We ran r²SCAN on HfRh8Sb2 (No. 71) and found that its permittivity at 633 nm (ε1) is -1.6 and its permittivity at 633 nm (ε2) is 28.

When SrRhCu2Ga4 (No. 166) is calculated with r²SCAN, the permittivity at 633 nm (ε1) is -3.5 and the permittivity at 633 nm (ε2) is 14.

When Sr2PtCu3Ga4 (No. 115) is calculated with r²SCAN, the permittivity at 633 nm (ε1) is -15 and the permittivity at 633 nm (ε2) is 13.

When LiCrAl6 (P4/mmm) is calculated with r²SCAN, the permittivity at 633 nm (ε1) is -3.6 and the permittivity at 633 nm (ε2) is 43.

We ran r²SCAN on Y2AuIn (No. 225) and found that its permittivity at 633 nm (ε1) is 2.1 and its permittivity at 633 nm (ε2) is 14.

We ran r²SCAN on Sc6As2PTe3 (No. 12) and found that its permittivity at 633 nm (ε1) is 6.6 and its permittivity at 633 nm (ε2) is 8.7.

When FeNiPt2 (No. 139) is calculated with r²SCAN, the permittivity at 633 nm (ε1) is -3.5 and the permittivity at 633 nm (ε2) is 37.

When La4GeBiTe2 (No. 10) is calculated with r²SCAN+rVV10, the permittivity at 633 nm (ε1) is 7.6 and the permittivity at 633 nm (ε2) is 7.3.

We ran r²SCAN on YZrCu (No. 129) and found that its permittivity at 633 nm (ε1) is -6.3 and its permittivity at 633 nm (ε2) is 22.

We ran r²SCAN on Ca2Ni3Rh (No. 166) and found that its permittivity at 633 nm (ε1) is -7.5 and its permittivity at 633 nm (ε2) is 16.

We ran r²SCAN on BaMgPd2 (No. 59) and found that its permittivity at 633 nm (ε1) is -3.1 and its permittivity at 633 nm (ε2) is 11.

We ran r²SCAN on La4Sn2O (No. 139) and found that its permittivity at 633 nm (ε1) is 3.6 and its permittivity at 633 nm (ε2) is 12.

When Zr2NbBi (P4/mmm) is calculated with r²SCAN, the permittivity at 633 nm (ε1) is 7.4 and the permittivity at 633 nm (ε2) is 25.

When ScTeS (No. 63) is calculated with r²SCAN+rVV10, the permittivity at 633 nm (ε1) is 6.3 and the permittivity at 633 nm (ε2) is 7.2.

We ran r²SCAN on CuNi5S8 (No. 216) and found that its permittivity at 633 nm (ε1) is -2.7 and its permittivity at 633 nm (ε2) is 17.

When CuNi3Se6 (No. 146) is calculated with r²SCAN, the permittivity at 633 nm (ε1) is -9.2 and the permittivity at 633 nm (ε2) is 23.

We ran r²SCAN on Sc3RhZn2 (No. 65) and found that its permittivity at 633 nm (ε1) is -0.99 and its permittivity at 633 nm (ε2) is 14.

We ran r²SCAN on LaYRh6B4 (No. 47) and found that its permittivity at 633 nm (ε1) is -2.2 and its permittivity at 633 nm (ε2) is 17.

When LaIr4Ge6 (I-42m) is calculated with r²SCAN, the permittivity at 633 nm (ε1) is 16 and the permittivity at 633 nm (ε2) is 11.

When YSc5Al4 (P4/mmm) is calculated with r²SCAN, the permittivity at 633 nm (ε1) is -1.4 and the permittivity at 633 nm (ε2) is 24.

When Sr4CuTi3O12 (Im-3m) is calculated with r²SCAN, the permittivity at 633 nm (ε1) is 4.0 and the permittivity at 633 nm (ε2) is 3.3.

When AgAsSeS (Pm) is calculated with r²SCAN, the permittivity at 633 nm (ε1) is 8.7 and the permittivity at 633 nm (ε2) is 13.

We ran r²SCAN on Ca3Pt4As4 (No. 47) and found that its permittivity at 633 nm (ε1) is -0.51 and its permittivity at 633 nm (ε2) is 12.

When La2HfPt4Ge3 (No. 115) is calculated with r²SCAN, the permittivity at 633 nm (ε1) is 2.4 and the permittivity at 633 nm (ε2) is 14.